Computed values

Ta1 Te4 W1 in Pm, wavelength: 633, thickness: 10
functional: r2SCAN
minimum plasma energy over polarizations: 0.78 eV
R(633 nm): 40 %
localized surface plasmon resonance quality factor −ε$_{1}$/ε$_{2}$ at 633 nm: 0.00
L* colour parameter: 69
a* value: 2
b*: -2

As1 Ba6 Rh2 in P$\bar{3}$1m
functional: r2SCAN
largest atomic magnetic moment: 0.05 Bohr magnetons
magnetic polarization J: 0.03 T
magnitude of the spin polarization at the Fermi level: 4 %

Ag$_{3}$VO$_{4}$ (silver orthovanadate) in Fdd2
functional: r2SCAN
volumetric mass density: 6.46 g/cm³
energy above the convex hull of competing phases: 81 meV per atom
crystal binding energy relative to isolated atoms: 4.26 eV per atom

zinc-blende ZnSe in F$\bar{4}$3m
functional: GW (G0W0@PBE)
calculated band gap E$_{g}$: 2.36 eV
expt.: band gap = 2.7 eV (zincblende, 298 K)